DFT results

rhombohedral InNiO3 in R3c, rhombohedral; SCAN; magnetic moment per formula unit: 1.0 μB
MnFe5CoNi in Immm; GGA-PBEsol (remark: another spin order may be lower); magnetic moment per formula unit: 16.27 μB
KLiPtTe2 in P21/m; r²SCAN+rVV10; magnetic moment per formula unit: 0.00 μB
skutterudite IrP3; r²SCAN; magnetic moment per formula unit: 0.00 μB
Cs2LaIO6 in Fm-3m; HSE; magnetic moment per formula unit: 0.00 μB
tetragonal NaHgCl in P4/nmm, tetragonal; r²SCAN+rVV10; magnetic moment per formula unit: 0.00 μB
trigonal Pb2MgF6 in P-3, trigonal; r²SCAN+rVV10; magnetic moment per formula unit: 0.00 μB
tavorite-type LiNi(SO4)F; r²SCAN; magnetic moment per formula unit: 0.00 μB
monoclinic MnCrCl6 in C2, monoclinic; r²SCAN+U; magnetic moment per formula unit: 0.00 μB
trigonal CsTa(PO4)2 in P-3, trigonal; r²SCAN+rVV10; magnetic moment per formula unit: 0.00 μB
tetragonal IrO2 in P42/mnm, tetragonal; r²SCANh; magnetic moment per formula unit: 0.83 μB
tetragonal MgSe in P4/nmm, tetragonal; r²SCAN+rVV10; magnetic moment per formula unit: 0.00 μB